DFT results

lanthanum yttrium palladium arsenide LaYPd2As2 (P-3m1, #164), (10-12) surface plane, top layer As, then Pd by DFT-r2SCAN -> outward shift δz of outer As atoms with respect to mid-slab -0.07 Å
Sc-Hf-Mn-Be compound ScHfMnBe (F-43m, #216) by DFT-r2SCAN -> formation energy 0.06 eV/atom
indium gallium aluminum phosphide InGa3Al3P7 (R3m, #160) by PET-OMAD-S (machine-learned potential) -> lowest Γ-point phonon frequency excluding acoustic modes (imaginary reported as negative) 39.23 1/cm, average lattice thermal conductivity at 300 K 25.79 W/m-K, in-plane (⊥ c) lattice thermal conductivity at 300 K 30.50 W/m-K, c-axis component of the lattice thermal conductivity tensor at 300 K 16.36 W/m-K, isotopically pure lattice thermal conductivity κ_pure at 300 K, averaged over x, y and z 26.29 W/m-K
magnesium yttrium nitride MgY3N (Pm-3m, #221) by HSEsol -> computed bandgap energy 0.00 eV
SrScSi4N7 (P63mc) by r²SCAN shifted to the HSE06 gap -> refractive index perpendicular to the c axis at 589 nm 2.19, nc(589 nm) 2.20
Hf2GeN (P63/mmc, #194) by DFT-HSE06 -> volume 15.2 Å^3/atom
Ti-Ta-Cu compound TiTaCu (P4/nmm, #129) by DFT-r2SCAN -> volume 15.5 Å^3/atom
Cd5SSe4 (R3m) by optB86b-vdW (remark: doubtful: it includes the strain energy of another functional's geometry) -> formation energy -0.58 eV/atom